First-principles data

## Sr5N2Se2 (C2/m, no. 12)
GLLB-SC results
calculated energy band gap: 2.39 eV

## Ba2LaTaO6(010) surface (P21/c, no. 14), top layer O, then O and Ba2LaTaO2, from the bulk band edges
HSE results
conduction band minimum below the vacuum level: 1.31 eV

## Pd2Pt3Al2 (C2/m, no. 12)
r²SCAN results
magnitude of CQ(Al): 5.82 MHz
highest nuclear quadrupole resonance frequency of aluminum: 1.74 MHz

## AgIn5Se4S4 (P-42m, no. 111), evaluated at temperature T = 600 K
r²SCAN+rVV10 results
median group velocity of heat-carrying phonons along the direction of highest thermal conductivity: 1.1 km s⁻¹
median τ of heat-carrying phonons along the κ_max direction: 3.8 ps

## C6H4S4 (P21/c), at 4.5 GPa
r²SCAN+D3(BJ) results
direction-averaged hole mass mh (harmonic mean): 1.454 mₑ

## C30H28N2O14Zn3 (P-1)
r²SCAN+rVV10 results
C44: 13.7 GPa
C55: 14.7 GPa
C66: 9.5 GPa
C14: -1.2 GPa
C15: -1.5 GPa
C16: -4.4 GPa

## Mg2Ru7O18 (P-1, no. 2)
r²SCAN results
Ru 4d electron count per atom (filled states): 5.8
Ru 4d-band center vs. EF (occupied states): -4.22 eV
O 2p electron count per atom (filled states): 4.8
O 2p-band center vs. EF (occupied states): -4.51 eV

## Te2BiAsCl2 (Cm)
r²SCAN+D3(BJ) results
mean atomic volume: 30.3 Å^3/atom

## Ru3Rh (P63/mmc, no. 194)
r²SCAN results
electronic density of states at the Fermi level N(EF): 0.85 per eV per atom

## Al7Sb5As2 (R3m, no. 160), -1% (0001) biaxial strain
GGA-PBEsol results
mean atomic volume: 27.1 Å^3/atom

## Sc6AsS3 (P21/m, no. 11)
r²SCAN results
C44: 56.2 GPa
C55: 33.8 GPa
C66: 64.8 GPa
C15: 7.4 GPa
C25: 4.2 GPa
C35: -2.5 GPa

## VP2O6F2 (P-3)
rev-vdW-DF2 results
ΔEf: -2.45 eV/atom

## MnGa4Al (I4/mcm)
r²SCAN results
shear modulus: 33 GPa
elastic modulus: 85 GPa

## delafossite AgAlO2 (R-3m, no. 166), Mg at the Al position (Mg(Al))
r²SCAN with HSE06 band edges results
ε(−/0) − Ev: 0.15 eV
Ec − ε(−/0): 2.65 eV

## VW2Al8 (C2/m, no. 12)
r²SCAN results
ħω_p: 1.72 eV
r.m.s. Fermi speed: 2.16 ×10⁵ m/s
ρ0 × λ: 39.2 ×10⁻¹⁶ Ω m²
lowest Drude plasma frequency: 1.63 eV
largest intraband plasma frequency: 1.82 eV
electrical resistivity times electron mean free path (ρ·λ) for transport along the best axis: 35.6 ×10⁻¹⁶ Ω m²

## Mg3NF3 (Pm-3m, no. 221), valence-band holes
r²SCAN+SOC results
900 K Seebeck coefficient when doped to 1e+18 carriers per cubic centimeter: 852 μV K⁻¹
900 K Seebeck coefficient when doped to 1e+19 carriers per cubic centimeter: 654 μV K⁻¹
900 K Seebeck coefficient when doped to 1e+20 carriers per cubic centimeter: 456 μV K⁻¹
900 K Seebeck coefficient when doped to 1e+21 carriers per cubic centimeter: 267 μV K⁻¹

## AlCo2Ni (P4/mmm)
r²SCAN+rVV10 results
mean atomic volume: 11.2 Å^3/atom

## PbTcF6 (C2/m)
r²SCAN results
ΔEf: -2.51 eV/atom

## PdO2 (R-3m, no. 166)
HSE06+D3 results
remark: without LO-TO splitting
maximum zone-center phonon frequency (no LO-TO splitting): 625 cm^-1

## KLaSn2O6 (I-42m, no. 121), +1% (001) biaxial strain
HSE06@PBE results
calculated smallest valence-to-conduction band gap at the same k-point: 3.189 eV

## AuCd-type MoPt
HSE results
ΔEf: -0.37 eV/atom

## Pt2MnIn (I4/mmm, no. 139)
r²SCAN results
ħω_p: 6.04 eV
r.m.s. Fermi speed: 8.70 ×10⁵ m/s
ρ0 × λ: 12.8 ×10⁻¹⁶ Ω m²
lowest Drude plasma frequency: 4.81 eV
largest intraband plasma frequency: 7.94 eV
electrical resistivity times electron mean free path (ρ·λ) for transport along the best axis: 6.98 ×10⁻¹⁶ Ω m²

## ZrNiIr(110) surface (Imma, no. 74), treated as non-magnetic
r²SCAN results
E_surf: 2.25 J m⁻²

## Cu3(PO4)2 (P-1, no. 2), evaluated at temperature T = 600 K
r²SCAN results
wavenumber below which vibrational modes carry 50% of the heat current: 77 cm^-1
wavenumber below which vibrational modes carry 90% of the heat current: 247 cm^-1

## In2Al2PAs3 (P3m1, no. 156)
GGA-PBEsol results
ΔEf: -0.30 eV/atom

## CaZnSi2N4 (I-4, no. 82), evaluated at temperature T = 600 K
r²SCAN results
phonon frequency at 50% of cumulative κ_lat (grain size 100 nm): 91 cm^-1
phonon frequency at 90% of cumulative κ_lat (grain size 100 nm): 465 cm^-1

## FeMo3S4 (P-1)
r²SCAN results
net spin moment: 0.00 μ_B/atom

## Al2Ge2O7 (C2/c, no. 15), native O interstitial (O(i))
r²SCAN with HSE06 band edges results
number of unpaired spins in charge state +1: 1
number of unpaired spins in charge state 0: 0.00
number of unpaired spins in charge state -1: 1
number of unpaired spins in charge state -2: 0.00

## Fm-3m K2PtCl6(111) on P63/mmc MoTe2(0001)
r²SCAN+rVV10 with HSE06 band edges results
valence band offset (K2PtCl6 relative to MoTe2): -2.26 eV
conduction band offset (K2PtCl6 relative to MoTe2): -0.540 eV

## Hg2In2ClF (Pmc21, no. 26)
r²SCAN+rVV10 results
reflectivity at 450 nm: 50 %
reflectivity at 550 nm: 49 %
reflectivity at 633 nm: 49 %
reflectivity at 650 nm: 48 %

## MgHf2O5 (Cmcm, no. 63), N at the O position (N(O)), frac. coords [0, 0.31, 0.07], Wyckoff symbol 8f
HSE results
ε(2+/3+) − Ev: 0.66 eV
Ec − ε(2+/3+): 5.79 eV
ε(0/2+) − Ev: 1.43 eV
Ec − ε(0/2+): 5.03 eV
ε(−/0) − Ev: 2.11 eV
Ec − ε(−/0): 4.34 eV

## SrZnSbF(102) surface (P4/nmm, no. 129), top layer ZnF, then Sb
r²SCAN results
occupied surface-state energy relative to the VBM: 0.24 eV
mean in-plane tensile surface stress: 0.8 N/m